Computed values

| compound | symmetry | method | refractive index at long wavelengths | electronic permittivity | refractive index at 589 nm | birefringence at long wavelengths | birefringence at 589 nm | Abbe number |
|---|---|---|---|---|---|---|---|---|
| Ba₃Ga₂TiO₈ | P3̄m1 | r²SCAN shifted to the HSE06 gap | 1.97 | 3.90 | 2.02 | 0.060 | 0.063 | 31 |
| Na₃ZnB₅O₁₀ | P2₁/c | r²SCAN shifted to the HSE06 gap | 1.54 | 2.38 | 1.55 | 0.028 | 0.029 | 71 |